First-principles data

BiAg5Mg6 (Immm, #71) / r2SCAN meta-GGA / interband ε2 (0.5 eV): 100 / interband ε2 (0.75 eV): 78 / interband ε2 (1 eV): 55 / interband ε2 (1.25 eV): 37 / interband ε2 (1.5 eV): 34 / interband ε2 (2 eV): 18
V2CTe2 (R-3m) / r²SCAN+rVV10 / interband ε2 (0.5 eV): 48 / interband ε2 (0.75 eV): 36 / interband ε2 (1 eV): 19 / interband ε2 (1.25 eV): 16 / interband ε2 (1.5 eV): 16 / interband ε2 (2 eV): 22
Zn5Au2 (C2/c, #15) / r2SCAN meta-GGA / interband ε2 (0.5 eV): 125 / interband ε2 (0.75 eV): 77 / interband ε2 (1 eV): 43 / interband ε2 (1.25 eV): 31 / interband ε2 (1.5 eV): 22 / interband ε2 (2 eV): 13
InPd2La2 (Immm, #71) / r2SCAN meta-GGA / interband ε2 (3 eV): 8.9 / interband ε2 (5 eV): 8.5
Ir6Rh5V (Immm, #71) / r2SCAN meta-GGA / interband ε2 (3 eV): 19 / interband ε2 (5 eV): 5.3
TaRh5In4 (P4/mmm) / r2SCAN meta-GGA / interband ε2 (3 eV): 12 / interband ε2 (5 eV): 9.3
RhMoV2 (P4/mmm, #123) / r2SCAN meta-GGA / interband ε2 (0.5 eV): 91 / interband ε2 (0.75 eV): 71 / interband ε2 (1 eV): 74 / interband ε2 (1.25 eV): 53 / interband ε2 (1.5 eV): 59 / interband ε2 (2 eV): 36
GaCaSrSi (Amm2, #38) / r2SCAN meta-GGA / interband ε2 (3 eV): 12 / interband ε2 (5 eV): 6.0
NpIr2 (Fd-3m) / r2SCAN meta-GGA / interband ε2 (3 eV): 18 / interband ε2 (5 eV): 9.8
La2Ge2Si (C2/m, #12) / r2SCAN meta-GGA / interband ε2 (3 eV): 14 / interband ε2 (5 eV): 9.0
BiLa4Sb2As (P2/m, #10) / r²SCAN+rVV10 / interband ε2 (0.5 eV): 6.8 / interband ε2 (0.75 eV): 12 / interband ε2 (1 eV): 11 / interband ε2 (1.25 eV): 11 / interband ε2 (1.5 eV): 11 / interband ε2 (2 eV): 8.5
Zn3NiNb2 (P6_3/mmc, #194) / r2SCAN meta-GGA / interband ε2 (3 eV): 14 / interband ε2 (5 eV): 5.6
AlPd6Sr2Si (C2/m, #12) / r2SCAN meta-GGA / interband ε2 (3 eV): 10 / interband ε2 (5 eV): 3.8
Ni7GaSi2 (I4/mmm) / r2SCAN meta-GGA / interband ε2 (0.5 eV): 136 / interband ε2 (0.75 eV): 55 / interband ε2 (1 eV): 57 / interband ε2 (1.25 eV): 39 / interband ε2 (1.5 eV): 31 / interband ε2 (2 eV): 17
HfTiGe4 (Amm2) / r2SCAN meta-GGA / interband ε2 (0.5 eV): 66 / interband ε2 (0.75 eV): 42 / interband ε2 (1 eV): 33 / interband ε2 (1.25 eV): 29 / interband ε2 (1.5 eV): 29 / interband ε2 (2 eV): 29
SnCu2Pd3 (Cmmm, #65) / r2SCAN meta-GGA / interband ε2 (3 eV): 8.8 / interband ε2 (5 eV): 5.8
Zn3NiTi2 (P6/mmm, #191) / r2SCAN meta-GGA / interband ε2 (3 eV): 13 / interband ε2 (5 eV): 11
RuNbTa (P3m1, #156) / r2SCAN meta-GGA / interband ε2 (3 eV): 24 / interband ε2 (5 eV): 16
Ga2Ir2Y (I4/mmm, #139) / r2SCAN meta-GGA / interband ε2 (3 eV): 15 / interband ε2 (5 eV): 7.1
Ga3Pt4La2P (P-4m2, #115) / r2SCAN meta-GGA / interband ε2 (0.5 eV): 71 / interband ε2 (0.75 eV): 49 / interband ε2 (1 eV): 37 / interband ε2 (1.25 eV): 25 / interband ε2 (1.5 eV): 20 / interband ε2 (2 eV): 11
Pd3AuIn (Cmcm) / r2SCAN meta-GGA / interband ε2 (3 eV): 11 / interband ε2 (5 eV): 5.1
RuMn3Ti4 (Pmmm, #47) / r2SCAN meta-GGA / interband ε2 (3 eV): 21 / interband ε2 (5 eV): 12
SrAg2InAl (Imm2) / r2SCAN meta-GGA / interband ε2 (3 eV): 5.5 / interband ε2 (5 eV): 4.2
ZrAl2 (P63/mmc) / r2SCAN meta-GGA / interband ε2 (3 eV): 18 / interband ε2 (5 eV): 12